formula, symmetry, case, method, result, expt.
MgRh2Al, P4/mmm, -, DFT-r2SCAN, lowest zone-centre optic mode frequency (negative when imaginary) 139.0 1/cm; αV/3 (300 K) 9.178 ×10⁻⁶ K⁻¹; linear thermal expansivity normal to the c-axis at room temperature 9.204 ×10⁻⁶ K⁻¹; linear expansion coefficient α∥c at room temperature 9.126 ×10⁻⁶ K⁻¹; macroscopic Grüneisen parameter at room temperature 1.767; Cp(300 K) 91.28 J/(mol K), -
CaSn2O5, P-1, -, DFT-r2SCAN, CV at 50 K 22.4 J/(mol K); CV at 100 K 63.2 J/(mol K); CV at 200 K 121.6 J/(mol K); CV at 298 K 153.6 J/(mol K); CV at 600 K 185.6 J/(mol K); CV at 1000 K 194.4 J/(mol K), -
L12 TiPt3, Pm-3m, -, PBEsol+DMFT, Sommerfeld coefficient γ 2.968 mJ/(mol K²), -
IrNiSn4, "P4/mmm, #123", -, PBEsol+DMFT, Sommerfeld coefficient γ 5.352 mJ/(mol K²), -
Pd(SO4)2, C2/m, -, r2SCAN+rVV10, CV at 50 K 31 J/(mol K); CV at 100 K 69 J/(mol K); CV at 200 K 131 J/(mol K); CV at 298 K 173 J/(mol K); CV at 600 K 234 J/(mol K); CV at 1000 K 257 J/(mol K), -
ThCr2Si2-type Co2PuSi2, -, -, DFT-r2SCAN, E above hull 0.0 meV per atom; E_coh 5.04 eV per atom; N(EF) 0.28 per eV per atom; band value of the electronic specific heat coefficient 3.30 mJ/(mol K²); volumetric mass density 9.47 g/cm³; spin-orbit-corrected formation energy per atom -0.640 eV per atom, -
AcRb3Te6Th2, "C2/m, #12", -, r2SCAN+rVV10, E above hull 44 meV per atom; E_coh 4.33 eV per atom; N(EF) 0.59 per eV per atom; band value of the electronic specific heat coefficient 16.7 mJ/(mol K²); volumetric mass density 6.04 g/cm³; spin-orbit-corrected formation energy per atom -1.482 eV per atom, -
RuSb2U, "P4/nmm, #129", -, DFT-r2SCAN, E above hull 0.0 meV per atom; E_coh 4.73 eV per atom; N(EF) 0.68 per eV per atom; band value of the electronic specific heat coefficient 6.40 mJ/(mol K²); volumetric mass density 10.56 g/cm³; spin-orbit-corrected formation energy per atom -0.517 eV per atom, -
CmFePO, P4/nmm, -, DFT-r2SCAN, E above hull 0.0 meV per atom; E_coh 5.63 eV per atom; N(EF) 0.03 per eV per atom; band value of the electronic specific heat coefficient 0.10 ×10⁻⁴ k_B/K per atom; volumetric mass density 9.18 g/cm³; total magnetic moment 0.00 μB per formula unit, -
PrP5, P21/m, -, DFT-r2SCAN, phonon entropy Sph(50 K) 13.8 J/(mol K); phonon entropy Sph(100 K) 45.0 J/(mol K); phonon entropy Sph(200 K) 105.6 J/(mol K); phonon entropy Sph(298 K) 153.0 J/(mol K); phonon entropy Sph(600 K) 249.0 J/(mol K); phonon entropy Sph(1000 K) 323.4 J/(mol K), -
Sc2Al, P63/mmc, -, "PBEsol, quasi-harmonic to first order, at constant pressure, with the electrons' part, if any", constant-pressure heat capacity at room temperature calculated with PBEsol 72.9 J/(mol K), -
O8PbSi2Sn, "P2/m, #10", -, PET-OMAD-S (machine-learned potential), lowest zone-centre optic mode frequency (negative when imaginary) 110.3 1/cm; αV/3 (300 K) 5.037 ×10⁻⁶ K⁻¹; macroscopic Grüneisen parameter at room temperature 1.139; Cp(300 K) 212.9 J/(mol K); absolute entropy at 298.15 K 196.7 J/(mol K), -
CdAl4As4S, R3m, -, DFT-r2SCAN, CV at 50 K 56 J/(mol K); CV at 100 K 122 J/(mol K); CV at 200 K 195 J/(mol K); CV at 298 K 221 J/(mol K); CV at 600 K 242 J/(mol K); CV at 1000 K 247 J/(mol K), -
B6Ni12Sr, "R-3m, #166", -, DFT-r2SCAN, CV at 50 K 51 J/(mol K); CV at 100 K 175 J/(mol K); CV at 200 K 323 J/(mol K); CV at 298 K 388 J/(mol K); CV at 600 K 448 J/(mol K); CV at 1000 K 464 J/(mol K), -
CoNi3Si4Y2, "P-4m2, #115", +1% (100) biaxial strain, PBEsol+DMFT, Sommerfeld coefficient γ 21.90 mJ/(mol K²), -
Fe2GaSi, "Pm-3m, #221", -, DFT-r2SCAN, E above hull 150 meV per atom; E_coh 4.26 eV per atom; N(EF) 0.69 per eV per atom; band value of the electronic specific heat coefficient 6.56 mJ/(mol K²); volumetric mass density 8.00 g/cm³, -
AgAlBa2Zn6, "C2/m, #12", -, DFT-r2SCAN, E above hull 86 meV per atom; E_coh 2.13 eV per atom; N(EF) 0.44 per eV per atom; band value of the electronic specific heat coefficient 10.3 mJ/(mol K²); volumetric mass density 5.75 g/cm³, -
AuHf2, "I4/mmm, #139", -, "r2SCAN, harmonic", "vibrational entropy S_vib at 298 K (r2SCAN) 135.9 J/(mol K); highest q = 0 phonon frequency from the analytic part of the r2SCAN dynamical matrix 168 1/cm; wavenumber of the largest imaginary mode at the r²SCAN level (written as negative, 0 if absent) 0 1/cm; minimum optical phonon frequency at q = 0 (r2SCAN, imaginary given as negative) 81 1/cm; r²SCAN mean phonon frequency 103 1/cm; zero-point vibrational energy (ZPVE) from the r2SCAN meta-GGA 19.1 meV per atom", -
Cu5AuZn2, Pbam, -, DFT-r2SCAN, E above hull 5 meV per atom; E_coh 3.32 eV per atom; N(EF) 0.27 per eV per atom; band value of the electronic specific heat coefficient 5.04 mJ/(mol K²); volumetric mass density 10.51 g/cm³; spin-orbit-corrected formation energy per atom -0.100 eV per atom, -
HfMoTa2, "Immm, #71", -, DFT-r2SCAN, E above hull 58 meV per atom; E_coh 7.04 eV per atom; N(EF) 0.94 per eV per atom; band value of the electronic specific heat coefficient 8.88 mJ/(mol K²); volumetric mass density 14.47 g/cm³; spin-orbit-corrected formation energy per atom -0.065 eV per atom, -
AsCo2Te2, -, "free-standing 2D crystal, two monolayers stacked with a 180° twist, tellurium above tellurium", PBEsol+DMFT, Sommerfeld coefficient γ 8.210 mJ/(mol K²), -
HfS2Se2V, "C2/m, #12", -, PBEsol+DMFT, Sommerfeld coefficient γ 28.470 mJ/(mol K²), -
Fe4RhZr5, "P4/mmm, #123", -, PBEsol+DMFT, Sommerfeld coefficient γ 37.60 mJ/(mol K²), -
Mg3Ag13, P4mm, -, DFT-r2SCAN, E above hull 0.0 meV per atom; E_coh 2.75 eV per atom; N(EF) 0.25 per eV per atom; band value of the electronic specific heat coefficient 9.6 mJ/(mol K²); volumetric mass density 8.80 g/cm³, -
Ag2Ca5N2, "C2/m, #12", -, r2SCAN+rVV10, E above hull 142 meV per atom; E_coh 3.56 eV per atom; N(EF) 0.25 per eV per atom; band value of the electronic specific heat coefficient 5.31 mJ/(mol K²); volumetric mass density 3.30 g/cm³, -
TaCo2, I4/mmm, -, PBEsol+DMFT, Sommerfeld coefficient γ 50.37 mJ/(mol K²), -
LaPd4Sr3, "P4/mmm, #123", -, DFT-r2SCAN, E above hull 50 meV per atom; E_coh 3.84 eV per atom; N(EF) 0.35 per eV per atom; band value of the electronic specific heat coefficient 6.56 mJ/(mol K²); volumetric mass density 6.76 g/cm³, -
bcc V, -, -2% (111) biaxial strain, PBEsol+DMFT, Sommerfeld coefficient γ 5.586 mJ/(mol K²), unstrained V (Im-3m): Sommerfeld coefficient = 9.26 mJ/(mol K²) (low-temperature calorimetry)
AuIn4Rh, "P4/mmm, #123", -, PBEsol+DMFT, Sommerfeld coefficient γ 6.708 mJ/(mol K²), -
In4Sn3, P21/m, -, DFT-r2SCAN, E_coh 2.71 eV per atom; N(EF) 0.50 per eV per atom; band value of the electronic specific heat coefficient 8.19 mJ/(mol K²); volumetric mass density 7.12 g/cm³; spin-orbit-corrected formation energy per atom 0.057 eV per atom, -
Al3La4Si, "Pmm2, #25", -, DFT-r2SCAN, E above hull 33 meV per atom; E_coh 4.43 eV per atom; N(EF) 0.70 per eV per atom; band value of the electronic specific heat coefficient 13.12 mJ/(mol K²); volumetric mass density 4.79 g/cm³, -
CaCo4P4Pr, "P4/mmm, #123", -, "r2SCAN, harmonic, at constant volume", harmonic heat capacity CV at 298 K (r2SCAN) 220 J/(mol K), -